Computed values

| Compound | Symmetry | Theory | Remark | Net moment per formula unit [μB] |
|---|---|---|---|---|
| Cs2MgCrF6 | P4/mmm | r²SCAN+U | - | 0.00 |
| monoclinic Bi2 Cr1 Cu1 O6 | C2/m, #12 | optB88-vdW | another spin order may be lower | 2.25 |
| Sc3PtMn2 | P4/mmm | GGA-PBEsol | another spin order may be lower | 3.17 |
| monoclinic Ca2 Ni3 O8 | C2/m, #12 | r²SCAN+rVV10 | - | 0.00 |
| orthorhombic Ba2 Co1 Mn1 O5 | Ima2, #46 | r²SCAN | - | 0.03 |
| LaPdO3 | R-3c | GGA-PBEsol | - | 0.00 |
| monoclinic Cu1 H1 O5 S1 Tl1 | P2_1/m, #11 | r²SCAN+rVV10 | - | 0.00 |
| monoclinic Co3 Cu2 Ni1 | Pm, #6 | r²SCAN+rVV10 | another spin order may be lower | 6.31 |
| CdMnS2 | R3m | WC | not the ground state | 5.0 |
| tetragonal Cs1 O6 Os1 Te1 | P4_122, #91 | HSE06+D3 | - | 0.00 |
| Ba3WInP4 | P21/c | r²SCAN | - | 0.00 |
| tetragonal magnesium tin nitride (MgSnN2) | I-42d, #122 | r²SCAN | - | 0.00 |